Task: estimate the r²SCAN+rVV10 result for Ge1 S1 Sb1 (Pnna, no. 52) (temp. 300 K).
Answer: intragrain lattice thermal conductivity along a for a grain size of 100 nm 2.0 W/(m·K), b-axis lattice thermal conductivity of a single 100 nm grain 1.9 W/(m·K) and lattice thermal conductivity κ_L of an individual 100 nm crystallite along the c axis 0.32 W/(m·K)

Q: What does r²SCAN give for Co1 Ga1 Mn2 (Imm2, no. 44) (temp. 600 K) (remark: metallic, and in good metals electrons carry most of the heat; the lattice part leaves out scattering by electrons, so may be too high)?
A: The intragrain lattice thermal conductivity along a for a grain size of 100 nm is 6.9 W/(m·K), the b-axis lattice thermal conductivity of a single 100 nm grain is 6.3 W/(m·K) and the lattice thermal conductivity κ_L of an individual 100 nm crystallite along the c axis is 5.2 W/(m·K).

Task: estimate the r²SCAN result for In1 N1 O1 Zn1 (Pmc21, no. 26) (temp. 300 K).
Answer: intragrain lattice thermal conductivity along a for a grain size of 100 nm 8.9 W/(m·K), b-axis lattice thermal conductivity of a single 100 nm grain 6.6 W/(m·K) and lattice thermal conductivity κ_L of an individual 100 nm crystallite along the c axis 8.4 W/(m·K)

Task: estimate the r²SCAN+rVV10 result for Ba3 S7 Sb2 (C2/c, no. 15) (temp. 300 K).
Answer: intragrain lattice thermal conductivity along a for a grain size of 100 nm 0.77 W/(m·K), b-axis lattice thermal conductivity of a single 100 nm grain 0.77 W/(m·K) and lattice thermal conductivity κ_L of an individual 100 nm crystallite along the c axis 0.83 W/(m·K)

Task: estimate the r²SCAN+rVV10 result for As1 Na1 Sr1 (P-62m, no. 189) (temp. 600 K).
Answer: intragrain lattice thermal conductivity along a for a grain size of 100 nm 1.1 W/(m·K), b-axis lattice thermal conductivity of a single 100 nm grain 1.1 W/(m·K) and lattice thermal conductivity κ_L of an individual 100 nm crystallite along the c axis 1.4 W/(m·K)

Task: estimate the r²SCAN result for alpha-cristobalite germania (P41212, no. 92) (temp. 600 K).
Answer: intragrain lattice thermal conductivity along a for a grain size of 100 nm 2.1 W/(m·K), b-axis lattice thermal conductivity of a single 100 nm grain 2.1 W/(m·K) and lattice thermal conductivity κ_L of an individual 100 nm crystallite along the c axis 3.2 W/(m·K)

Task: estimate the r²SCAN+U result for B6 Fe1 O18 Sr6 Y1 (R-3, no. 148) (temp. 600 K).
Answer: intragrain lattice thermal conductivity along a for a grain size of 100 nm 1.1 W/(m·K), b-axis lattice thermal conductivity of a single 100 nm grain 1.1 W/(m·K) and lattice thermal conductivity κ_L of an individual 100 nm crystallite along the c axis 1.3 W/(m·K)

Task: estimate the r²SCAN result for CrVO4-type thallium(III) phosphate (temp. 300 K).
Answer: intragrain lattice thermal conductivity along a for a grain size of 100 nm 3.2 W/(m·K), b-axis lattice thermal conductivity of a single 100 nm grain 1.7 W/(m·K) and lattice thermal conductivity κ_L of an individual 100 nm crystallite along the c axis 2.5 W/(m·K)

Task: estimate the r²SCAN+rVV10 result for Mn2 P1 S6 (P-31m, no. 162) (temp. 600 K).
Answer: intragrain lattice thermal conductivity along a for a grain size of 100 nm 16 W/(m·K), b-axis lattice thermal conductivity of a single 100 nm grain 16 W/(m·K) and lattice thermal conductivity κ_L of an individual 100 nm crystallite along the c axis 0.74 W/(m·K)

Q: What does r²SCAN give for Ag1 Hf1 S4 Sc1 (Imma, no. 74) (temp. 600 K)?
A: The intragrain lattice thermal conductivity along a for a grain size of 100 nm is 1.1 W/(m·K), the b-axis lattice thermal conductivity of a single 100 nm grain is 1.1 W/(m·K) and the lattice thermal conductivity κ_L of an individual 100 nm crystallite along the c axis is 0.91 W/(m·K).

Q: What does r²SCAN+U give for Bi1 Ca2 Mn1 O6 (Cmc21, no. 36) (temp. 300 K)?
A: The intragrain lattice thermal conductivity along a for a grain size of 100 nm is 1.4 W/(m·K), the b-axis lattice thermal conductivity of a single 100 nm grain is 0.88 W/(m·K) and the lattice thermal conductivity κ_L of an individual 100 nm crystallite along the c axis is 2.2 W/(m·K).

Q: What does r²SCAN give for CaScAlSiO6 (C2) (at 300 K)?
A: The intragrain lattice thermal conductivity along a for a grain size of 100 nm is 3.7 W/(m·K), the b-axis lattice thermal conductivity of a single 100 nm grain is 3.6 W/(m·K) and the lattice thermal conductivity κ_L of an individual 100 nm crystallite along the c axis is 5.7 W/(m·K).

Q: What does r²SCAN give for CuSeO4·H2O (P-1, no. 2) (temp. 300 K)?
A: The intragrain lattice thermal conductivity along a for a grain size of 100 nm is 2.8 W/(m·K), the b-axis lattice thermal conductivity of a single 100 nm grain is 2.5 W/(m·K) and the lattice thermal conductivity κ_L of an individual 100 nm crystallite along the c axis is 2.6 W/(m·K).

Task: estimate the r²SCAN result for Ca1 Hf1 La2 O6 (P21/c, no. 14) (temp. 300 K).
Answer: intragrain lattice thermal conductivity along a for a grain size of 100 nm 1.9 W/(m·K), b-axis lattice thermal conductivity of a single 100 nm grain 1.6 W/(m·K) and lattice thermal conductivity κ_L of an individual 100 nm crystallite along the c axis 1.7 W/(m·K)

Q: What does r²SCAN give for Ac3O4I (P4/mmm) (at 600 K)?
A: The intragrain lattice thermal conductivity along a for a grain size of 100 nm is 2.2 W/(m·K), the b-axis lattice thermal conductivity of a single 100 nm grain is 2.2 W/(m·K) and the lattice thermal conductivity κ_L of an individual 100 nm crystallite along the c axis is 0.36 W/(m·K).

Q: What does r²SCAN give for Ba6 O18 Pt1 Ti5 (P3m1, no. 156) (temp. 300 K)?
A: The intragrain lattice thermal conductivity along a for a grain size of 100 nm is 2.1 W/(m·K), the b-axis lattice thermal conductivity of a single 100 nm grain is 2.1 W/(m·K) and the lattice thermal conductivity κ_L of an individual 100 nm crystallite along the c axis is 1.7 W/(m·K).

Q: What does r²SCAN give for Cs1 Np1 O8 P2 (P-3, no. 147) (temp. 300 K)?
A: The lattice thermal conductivity κ_L of an individual 100 nm crystallite along the c axis is 0.49 W/(m·K).

Task: estimate the r²SCAN result for Bi1 Mg1 O3 (R3, no. 146) (temp. 600 K).
Answer: intragrain lattice thermal conductivity along a for a grain size of 100 nm 1.7 W/(m·K), b-axis lattice thermal conductivity of a single 100 nm grain 1.7 W/(m·K) and lattice thermal conductivity κ_L of an individual 100 nm crystallite along the c axis 1.5 W/(m·K)

Q: What does r²SCAN+U give for Co1 Ga2 O6 Ti1 (R3, no. 146) (temp. 300 K)?
A: The intragrain lattice thermal conductivity along a for a grain size of 100 nm is 4.7 W/(m·K), the b-axis lattice thermal conductivity of a single 100 nm grain is 4.7 W/(m·K) and the lattice thermal conductivity κ_L of an individual 100 nm crystallite along the c axis is 4.8 W/(m·K).

Task: estimate the r²SCAN+U result for Ba1 Mo1 O6 Sb1 (P312, no. 149) (temp. 300 K).
Answer: intragrain lattice thermal conductivity along a for a grain size of 100 nm 3.2 W/(m·K), b-axis lattice thermal conductivity of a single 100 nm grain 3.2 W/(m·K) and lattice thermal conductivity κ_L of an individual 100 nm crystallite along the c axis 1.4 W/(m·K)

Task: estimate the r²SCAN+U result for Ba1 Fe2 O12 Se4 (P2/c, no. 13) (temp. 300 K).
Answer: intragrain lattice thermal conductivity along a for a grain size of 100 nm 1.1 W/(m·K), b-axis lattice thermal conductivity of a single 100 nm grain 1.5 W/(m·K) and lattice thermal conductivity κ_L of an individual 100 nm crystallite along the c axis 1.0 W/(m·K)

Task: estimate the r²SCAN+U result for Ca3Mn2Si3O12 (I41/a) (at 300 K).
Answer: intragrain lattice thermal conductivity along a for a grain size of 100 nm 2.4 W/(m·K), b-axis lattice thermal conductivity of a single 100 nm grain 2.4 W/(m·K) and lattice thermal conductivity κ_L of an individual 100 nm crystallite along the c axis 2.3 W/(m·K)

Q: What does r²SCAN+U give for Ca5 Mn4 O9 (Cm, no. 8) (temp. 300 K)?
A: The intragrain lattice thermal conductivity along a for a grain size of 100 nm is 2.3 W/(m·K), the b-axis lattice thermal conductivity of a single 100 nm grain is 3.2 W/(m·K) and the lattice thermal conductivity κ_L of an individual 100 nm crystallite along the c axis is 2.2 W/(m·K).

Task: estimate the r²SCAN+U result for Mn1 O6 Se1 Sr1 (P312, no. 149) (temp. 300 K).
Answer: intragrain lattice thermal conductivity along a for a grain size of 100 nm 9.8 W/(m·K), b-axis lattice thermal conductivity of a single 100 nm grain 9.8 W/(m·K) and lattice thermal conductivity κ_L of an individual 100 nm crystallite along the c axis 4.2 W/(m·K)

Task: estimate the r²SCAN+rVV10 result for Ag2 Be1 Se4 Sn1 (I-42m, no. 121) (temp. 300 K).
Answer: intragrain lattice thermal conductivity along a for a grain size of 100 nm 0.89 W/(m·K), b-axis lattice thermal conductivity of a single 100 nm grain 0.89 W/(m·K) and lattice thermal conductivity κ_L of an individual 100 nm crystallite along the c axis 0.53 W/(m·K)

Task: estimate the r²SCAN result for VP4 (vanadium tetraphosphide) (C2/c, no. 15) (temp. 300 K).
Answer: intragrain lattice thermal conductivity along a for a grain size of 100 nm 19 W/(m·K), b-axis lattice thermal conductivity of a single 100 nm grain 9.0 W/(m·K) and lattice thermal conductivity κ_L of an individual 100 nm crystallite along the c axis 13 W/(m·K)

Q: What does r²SCAN+U give for CsCrV2O7 (P2/c) (at 300 K)?
A: The intragrain lattice thermal conductivity along a for a grain size of 100 nm is 1.0 W/(m·K), the b-axis lattice thermal conductivity of a single 100 nm grain is 3.3 W/(m·K) and the lattice thermal conductivity κ_L of an individual 100 nm crystallite along the c axis is 4.4 W/(m·K).

Task: estimate the r²SCAN result for SrAgP (P63/mmc) (at 600 K).
Answer: intragrain lattice thermal conductivity along a for a grain size of 100 nm 1.6 W/(m·K), b-axis lattice thermal conductivity of a single 100 nm grain 1.6 W/(m·K) and lattice thermal conductivity κ_L of an individual 100 nm crystallite along the c axis 1.3 W/(m·K)

Q: What does r²SCAN+U give for ZnCoSnO4 (Imma) (at 600 K)?
A: The intragrain lattice thermal conductivity along a for a grain size of 100 nm is 4.6 W/(m·K), the b-axis lattice thermal conductivity of a single 100 nm grain is 6.8 W/(m·K) and the lattice thermal conductivity κ_L of an individual 100 nm crystallite along the c axis is 5.0 W/(m·K).

Q: What does r²SCAN+U give for Al1 Cr1 Ga2 O6 (R3, no. 146) (temp. 300 K)?
A: The intragrain lattice thermal conductivity along a for a grain size of 100 nm is 8.1 W/(m·K), the b-axis lattice thermal conductivity of a single 100 nm grain is 8.1 W/(m·K) and the lattice thermal conductivity κ_L of an individual 100 nm crystallite along the c axis is 8.6 W/(m·K).

Q: What does r²SCAN+rVV10 give for AlSe (aluminum monoselenide) (P63mc, no. 186) (temp. 300 K)?
A: The intragrain lattice thermal conductivity along a for a grain size of 100 nm is 16 W/(m·K), the b-axis lattice thermal conductivity of a single 100 nm grain is 16 W/(m·K) and the lattice thermal conductivity κ_L of an individual 100 nm crystallite along the c axis is 0.70 W/(m·K).

Task: estimate the r²SCAN+U result for β-sodium ferrite (temp. 300 K).
Answer: intragrain lattice thermal conductivity along a for a grain size of 100 nm 4.8 W/(m·K), b-axis lattice thermal conductivity of a single 100 nm grain 5.7 W/(m·K) and lattice thermal conductivity κ_L of an individual 100 nm crystallite along the c axis 5.9 W/(m·K)